DFT results

aluminum germanium titanium oxide glass (Ge/(Al+Ge+Ti) = 0.25, Ti/(Al+Ge+Ti) = 0.09) | r2SCAN+rVV10 (remark: a learned potential made the glass) | density 3.693 g/cm³ | Young's modulus 133.758 GPa | mean coordination of the cations 4.708 | mean bond length 1.825 Å | formation energy -2.802 eV/atom